First-principles data

Q: What does TASK give for CaAl2S4 (calcium thioaluminate) [I422, no. 97] ([100] axis strained uniaxially by +1.6%)?
A: The CBM effective mass is 0.56 m_0.

Q: What does r²SCAN+rVV10 give for Tl2CeScTe4 [P2/m, no. 10]?
A: The CBM effective mass is 1.00 m_0.

Q: What does r²SCAN give for AcCoIO6 [P312]?
A: The CBM effective mass is 1.70 m_0.

Q: What does r²SCAN give for Na(H2SeO3)(HSeO3) [Pc, no. 7]?
A: The CBM effective mass is 2.40 m_0.